First-principles data

SnHgRb2S4 (space group I-42m) by r²SCAN -> D_calc 4.58 g/cc, cohesive energy E_c 3.01 eV per atom
Bi2PbBa6 (space group I4/mmm) by r²SCAN -> D_calc 5.61 g/cc, cohesive energy E_c 3.02 eV per atom, DOS at the Fermi level 0.443 per eV per atom
BeCN2 (space group Pc), spin-unpolarized by r²SCAN -> D_calc 2.19 g/cc, cohesive energy E_c 5.84 eV per atom
Ga4ZnCo2Ge (space group C2/m) by r²SCAN -> D_calc 7.32 g/cc, cohesive energy E_c 3.39 eV per atom, DOS at the Fermi level 0.22 per eV per atom
plumbous bromide (PbBr2) (space group Fm-3m) by r²SCAN -> D_calc 6.09 g/cc, energy above the convex hull of competing phases 40 meV atom⁻¹, cohesive energy E_c 2.86 eV per atom [experiment: PbBr2 (Pnma): cohesive energy 2.42 eV per atom (heats of formation); PbBr2 (lead chloride type, Pnma): density 6.6 g/cm³]
FeNiNa2O4 (space group C2/m) by r²SCAN+U -> D_calc 4.56 g/cc, energy above the convex hull of competing phases 10 meV atom⁻¹
dipotassium ditungstate (K2W2O7) (space group P2_1/c) by r²SCAN -> D_calc 5.78 g/cc, energy above the convex hull of competing phases -20 meV atom⁻¹, cohesive energy E_c 5.81 eV per atom
Cs2CrGeCl6 (space group I4/mmm) by r²SCAN+U+rVV10 -> D_calc 3.66 g/cc, energy above the convex hull of competing phases 69 meV atom⁻¹